When Mg2Cd3Se5 in I-4m2 is calculated with r²SCAN+rVV10, the volume of the conventional unit cell (20 atoms) is 548.2 Å³. We ran r²SCAN+rVV10 on ZnAl4As4S in No. 160 and found that its unit cell volume (hexagonal axes) is 663.2 Å³ and its number of atoms in the cell is 30. We ran PBEsol on ordered Ga0.125Al0.875N in No. 156 and found that its volume of the conventional unit cell (16 atoms) is 169.2 Å³. We ran PET-OMat-S+D3(BJ) (machine-learned potential) on AgCuF4 in No. 14 and found that its volume of the conventional unit cell (Z = 2) is 156.4 Å³ and its volume per atom is 13.03 Å³. When ordered AgIn0.5Al0.5Se2 in No. 82 is calculated with r2SCAN, the cell volume V (16 atoms) is 421.0 Å³ and the volume per atom is 26.31 Å³. We ran PBEsol on Ga3Al2NSb4 in No. 160 and found that its unit cell volume (hexagonal axes, 30 atoms) is 762.1 Å³. We ran GFN1-xTB (tight binding) on Sn2Ge5Si5 in No. 6 and found that its unit cell volume (12 atoms) is 294.1 Å³ and its volume per atom is 24.51 Å³. When InGa2AlAs4 in Amm2 is calculated with HISS, the cell volume is 380.9 Å³, the number of formula units Z is 2 and the volume per atom is 23.81 Å³.